* LiMgCoF₆ (P4₂nm, no. 102): r2SCAN+U electron mass (in the ab plane) 48 m_e